First-principles data

Crystal & Symmetry & Case & Theory & Electron mobility (directional average, 300 K) [cm2/V·s] & μ$_n$ (∥ strain plane, avg., 300 K) [cm2/V·s] & Electron mobility μ$_⊥$ (perpendicular to the strained plane, T = 300 K) [cm2/V·s] & Directionally averaged hole mobility at 300 K [cm2/V·s] & Average μ$_h$ in the strain plane at 300 K [cm2/V·s] & Hole mobility μ$_h$ normal to the plane of strain at 300 K [cm2/V·s] \\
\hline
AlBN2 & Cm & +1% biaxial strain in the (010) plane & PBEsol on HSE06 bands + spin-orbit coupling & 37.98 & 27.11 & 59.72 & 11.58 & 1.670 & 31.41 \\